Q: What does r2SCAN+rVV10 give for MgSeTe$_{2}$V$_{2}$ (Ama2)?
A: The density ρ is 5.76 g/cm³, the E$_{hull}$ (compound itself excluded from the hull) is 50 meV per atom and the cohesive energy (E$_{coh}$) is 4.10 eV atom⁻¹.

Q: What does r2SCAN meta-GGA give for F$_{6}$NiPd$_{2}$ (P4$_{2}$/mnm)?
A: The density ρ is 5.47 g/cm³, the E$_{hull}$ (compound itself excluded from the hull) is 13 meV per atom and the cohesive energy (E$_{coh}$) is 3.69 eV atom⁻¹.

Q: What does GGA-PBE give for Ti3Re3Si2P (P-62m)?
A: The formation energy from the elements is -0.78 eV atom⁻¹.

Q: What does GGA-PBE give for AlB2-type B$_{2}$V?
A: The density ρ is 5.12 g/cm³, the cohesive energy (E$_{coh}$) is 6.71 eV atom⁻¹ and the density of states at the Fermi energy is 0.42 per eV per atom.
When it is measured, the density is 5.1 g/cm³ (AlB2 type, X-ray density) and the cohesive energy is 438.2 kcal/mol (derived from formation enthalpy at 298 K).

Task: estimate the r2SCAN+U result for MnO$_{4}$Sc (I4$_{1}$/amd).
Answer: cell volume per atom 11.5 Å3/atom

Q: What does GGA-PBEsol give for N$_{4}$Nb$_{2}$TaTi (P4mm)?
A: The cell volume per atom is 10.2 Å3/atom.

Task: estimate the PET-OMAD-S (machine-learned potential) result for epsilon-TiH2 (I4/mmm) (at 6 GPa).
Answer: modulus of rigidity (Hill average) 24.48 GPa, isotropic Young's modulus in the Voigt–Reuss–Hill (VRH) scheme 70.08 GPa, elastic stiffness coefficient c$_{11}$ 245.3 GPa, elastic stiffness coefficient c$_{12}$ 120.0 GPa, elastic stiffness coefficient c$_{13}$ 161.6 GPa and elastic stiffness coefficient c$_{33}$ 172.5 GPa

Q: What does EAM (force field) give for CuTaW$_{2}$ (P4mm) (remark: doubtful: it relaxed to a cell whose proportions differ from the given one's by over 8%)?
A: The modulus of rigidity (Hill average) is 96.27 GPa, the isotropic Young's modulus in the Voigt–Reuss–Hill (VRH) scheme is 250.2 GPa, the elastic stiffness coefficient c$_{11}$ is 323.8 GPa, the elastic stiffness coefficient c$_{12}$ is 156.7 GPa, the elastic stiffness coefficient c$_{13}$ is 159.5 GPa and the elastic stiffness coefficient c$_{33}$ is 279.5 GPa.